Calculated properties

crystal	symmetry	theory	remark	result
Y2Sb	P4/nmm, no. 129	SevenNet-l3i5 (machine-learned potential)	-	cell volume (Z = 2) 170.4 Å³
CO2	R-3c, no. 167	r²SCAN+D3(BJ)	doubtful	cell volume (hexagonal axes, 72 atoms) 1002 Å³
PuRb3Cl6	P2_1/c, no. 14	r²SCAN+rVV10	-	cell volume 678.4 Å³; number of atoms in the cell 20
Fe2CoSi	Fm-3m, no. 225	BEEF-vdW	-	cell volume 176.5 Å³; number of formula units Z 4
GaIn3N3As	Pm, no. 6	r²SCAN	-	cell volume 137.4 Å³; number of atoms in the cell 8
InPdLi2	F-43m, no. 216	r²SCAN	-	cell volume 256.8 Å³; number of atoms in the cell 16
PdLaKO3	C2/m, no. 12	PBE	-	cell volume 397.3 Å³; number of formula units Z 4; volume per atom 16.56 Å³
Re3RuNi2O11F	P-1, no. 2	r²SCAN	-	cell volume (36 atoms) 374.4 Å³
Zr2CO6	P-1, no. 2	r²SCAN+rVV10	-	cell volume 891.4 Å³; number of atoms in the cell 72
LiAuCaGe2	I-4m2, no. 119	HSE06	-	cell volume 194.0 Å³; number of atoms in the cell 10
Ti6Au2N5	P4/mmm, no. 123	r²SCAN	-	cell volume (Z = 1) 156.3 Å³
LaTiTaNbO8	P2	MACE-MPA-0 (machine-learned potential)	-	cell volume (12 atoms) 155.0 Å³
Mg2Sc3MnS8	R-3m	PBEsol	-	cell volume (hexagonal axes) 861.7 Å³; number of formula units Z 3; volume per atom 20.52 Å³
AlAg2CuSc4	R-3m, no. 166	r²SCAN	-	cell volume (hexagonal axes, 24 atoms) 459.4 Å³
Sc4CS3	Cmmm, no. 65	SG4	-	cell volume 255.2 Å³; number of atoms in the cell 16
AgInMo2O8	P2/c	HSE06	-	cell volume (24 atoms) 303.4 Å³
GeBi2Te4	R3m, no. 160	r²SCAN+rVV10+SOC	-	cell volume (hexagonal axes) 692.6 Å³; number of formula units Z 3
ordered WS0.5Se0.5Te	P3m1, no. 156	rev-vdW-DF2	-	cell volume (6 atoms) 132.8 Å³
SnGe7	P-43m, no. 215	PBE	-	cell volume 204.7 Å³; number of formula units Z 1
AgBF5	P4/n	r²SCAN	-	cell volume 175.6 Å³; number of formula units Z 2
Ir3Rh2Y	P6/mmm, no. 191	r²SCAN	-	cell volume (Z = 1) 101.6 Å³
NiTi2B2H	Cmmm, no. 65	PBE	-	cell volume (Z = 2) 109.1 Å³
PrOS	Cmce, no. 64	r²SCAN	-	cell volume 456.7 Å³; number of formula units Z 8
Co6TiGe6	P6/mmm, no. 191	PBEsol	-	cell volume 162.9 Å³; number of formula units Z 1
MgNi6As4	P-6m2	PBEsol	-	cell volume 144.8 Å³; number of formula units Z 1; volume per atom 13.16 Å³
SnS2	P4_2/nmc, no. 137	LDA	-	cell volume (6 atoms) 143.2 Å³; volume per atom 23.87 Å³
Hg6S2Te3Se	Cm, no. 8	PET-MAD-S 1.6 (machine-learned potential)	-	cell volume (Z = 2) 751.9 Å³
Ta	P2/m, no. 10	r²SCAN	-	cell volume 217.6 Å³; number of atoms in the cell 12; volume per atom 18.13 Å³
BaY2S4	Pnma	r²SCAN	-	cell volume 723.2 Å³; number of atoms in the cell 28
Al2NiB6	R-3m, no. 166	r²SCAN	-	cell volume (hexagonal axes, Z = 3) 222.4 Å³
CuPt-ordered Ga0.5Al0.5As	R3m, no. 160	GFN1-xTB (tight binding)	-	cell volume (hexagonal axes) 273.9 Å³; number of atoms in the cell 12
Ni3GeS5	R-3m, no. 166	r²SCAN+rVV10	-	cell volume (hexagonal axes, Z = 24) 3493 Å³; volume per atom 16.17 Å³